{"compound": "tetragonal MgSc2Hf", "space_group": "P4/mmm, tetragonal", "method": "PBEsol", "lowest optical phonon at the zone centre (negative if imaginary) [cm⁻¹]": 131.3}
{"compound": "tetragonal CuPS3", "space_group": "P42/mnm, tetragonal", "system": "+3.6% uniaxial strain along [001], other dimensions held", "method": "PBEsol", "lowest optical phonon at the zone centre (negative if imaginary) [cm⁻¹]": 39.19}
{"compound": "monoclinic SrFeN2", "space_group": "P21/c, monoclinic", "method": "PET-OMat-S (machine-learned potential)", "lowest optical phonon at the zone centre (negative if imaginary) [cm⁻¹]": 73.31}
{"compound": "trigonal CaZn2Se3", "space_group": "P3m1, trigonal", "method": "PBEsol", "lowest optical phonon at the zone centre (negative if imaginary) [cm⁻¹]": 19.70, "mean electronic relative permittivity": 6.386, "long-wavelength refractive index (mean over directions)": 2.527}
{"compound": "cubic BaSrCdMoO6", "space_group": "F-43m, cubic", "method": "PET-MAD-S 1.6 (machine-learned potential)", "lowest optical phonon at the zone centre (negative if imaginary) [cm⁻¹]": -150.5}
{"compound": "trigonal PtCo4Ni3", "space_group": "P3m1, trigonal", "method": "PBEsol", "lowest optical phonon at the zone centre (negative if imaginary) [cm⁻¹]": 48.00}
{"compound": "BeCN2", "space_group": "I-4m2", "system": "-2% uniaxial strain along [001]", "method": "PBEsol", "lowest optical phonon at the zone centre (negative if imaginary) [cm⁻¹]": 363.1}
{"compound": "tetragonal TaPd2Ni", "space_group": "P4/mmm, tetragonal", "system": "-2.4% biaxial strain in the (001) plane", "method": "HSE03", "lowest optical phonon at the zone centre (negative if imaginary) [cm⁻¹]": 106.2}
{"compound": "Ga4CO4", "space_group": "I-4", "system": "+1% uniaxial strain along [110]", "method": "r2SCAN", "lowest optical phonon at the zone centre (negative if imaginary) [cm⁻¹]": 158.0, "mean electronic relative permittivity": 4.092, "long-wavelength refractive index (mean over directions)": 2.023}
{"compound": "CdSnSe2", "space_group": "P4/mmm", "method": "rVV10", "lowest optical phonon at the zone centre (negative if imaginary) [cm⁻¹]": 39.97}
{"compound": "orthorhombic Ga4AlInN6", "space_group": "Cmmm, orthorhombic", "system": "-0.8% uniaxial strain along [001]", "method": "GFN1-xTB (tight binding)", "lowest optical phonon at the zone centre (negative if imaginary) [cm⁻¹]": 38.31}
{"compound": "3R-MoSe2", "space_group": "R3m", "system": "+1.5% uniaxial strain along [1-100]", "method": "r²SCAN+D3(BJ)", "lowest optical phonon at the zone centre (negative if imaginary) [cm⁻¹]": 169.6}